Computed values

amorphous Al2O3 on 4H-SiC(0001) by r2SCAN with hybrid band edges (remark: a learned potential made the glass; this method failed its lab check) => hole barrier height 2.96 eV, internal photoemission threshold 4.15 eV
crystalline Hf3Ta/amorphous HfO2 gate stack, with 4.5 interfacial O atoms per nm² by r2SCAN with HSE06 band edges (remark: a learned potential made the glass; doubtful) => Schottky barrier to the valence band 4.313 eV
Sn3Ru/amorphous ZrO2 gate stack by r2SCAN with HSE06 band edges (remark: a learned potential made the glass; doubtful) => Schottky barrier to the valence band 3.643 eV
Ta3Sc on amorphous HfO2 by r2SCAN with HSE06 band edges (remark: a learned potential made the glass; doubtful) => Schottky barrier to the valence band 4.43 eV